Crystal  Space group  Theory  Result
Zr₄NiSn  I422, tetragonal  vdW-DF3-opt2  volume of the unit cell (Z = 2) 244.2 Å³
CuAuInAlTe₄  I4̄, tetragonal  DFT (PBEsol)  unit cell volume (16 atoms) 472.2 Å³
FeNiAs  P4/nmm, tetragonal  r2SCAN meta-GGA  volume of the unit cell 77.64 Å³; number of formula units Z 2
CoPd₂NiSi₄  Pm, monoclinic  vdW-DF3-opt1  unit-cell volume 106.4 Å³; number of atoms in the cell 8
CdWSbO₆  P4₂nm, tetragonal  r2SCAN+U  unit-cell volume (Z = 2) 219.2 Å³
TaNbP2  P-6  DFT (PBE)  unit-cell volume 217.5 Å³; number of formula units Z 3
YVO3  Imma  DFT (PBEsol)  volume of the unit cell (Z = 4) 220.8 Å³; volume per atom 11.04 Å³
LiIBr2  P63/mmc  SevenNet-l3i5 (machine-learned potential)  unit cell volume (Z = 2) 246.2 Å³; volume per atom 30.78 Å³
KLuSTe  R3m, rhombohedral  DFT (PBE)  unit-cell volume (hexagonal axes) 355.8 Å³; number of atoms in the cell 12
BTe  R3m, rhombohedral  DFT-LDA  unit cell volume (hexagonal axes) 240.1 Å³; number of formula units Z 6; volume per atom 20.01 Å³
CoAsO₄  I4₁md, tetragonal  r2SCAN+U  unit-cell volume 214.6 Å³; number of atoms in the cell 24
In₂VO₄(AsO₄)  Amm2, orthorhombic  r2SCAN meta-GGA  cell volume V (24 atoms) 320.2 Å³